Computed values

According to r2SCAN meta-GGA, Cs2NaAcH6 (Fm-3m, no. 225) has a bulk modulus of 15 GPa.